First-principles data

formula; symmetry; method; remark; result
MgCuHfO4; Imma; MACE-MPA-0 (machine-learned potential); -; cell volume (28 atoms) 329.1 Å³
Ti3Pd5; P4/mmm; EAM (force field); doubtful: it relaxed to a cell whose proportions differ from the given one's by over 8%; "cell volume 131.1 Å³; number of formula units Z 1"
V2TiGaO6; R3, #146; r2SCAN+U; -; "cell volume (hexagonal axes, Z = 3) 306.6 Å³; volume per atom 10.22 Å³"
Zn3GeS2Se2; Cmmm, #65; GGA-PBEsol; -; "cell volume 285.3 Å³; number of atoms in the cell 16"
Sr2Ge2Si; Cmmm, #65; r²SCAN; -; "cell volume (Z = 4) 557.2 Å³; volume per atom 27.86 Å³"
Nb2Tl2F11; I4/mmm, #139; r²SCAN; -; "cell volume 560.4 Å³; number of atoms in the cell 30; volume per atom 18.68 Å³"
NiRhGe; F-43m, #216; GGA-PBEsol; -; cell volume (12 atoms) 170.0 Å³
kyanite (Al2SiO5); -; rigid-ion Morse (force field); -; "cell volume 290.8 Å³; number of atoms in the cell 32"
CsOH; Cmc21, #36; vdW-DF3-opt2; -; "cell volume 214.7 Å³; number of formula units Z 4"
WZnN2; P63/mmc, #194; HSE; -; "cell volume (8 atoms) 91.04 Å³; volume per atom 11.38 Å³"
MgF2; Pbcn; GGA-PBEsol; -; "cell volume 129.0 Å³; number of formula units Z 4; volume per atom 10.75 Å³"
CuAgCs2Br6; I4/mmm, #139; GGA-PBEsol; -; "cell volume 605.1 Å³; number of formula units Z 2; volume per atom 30.25 Å³"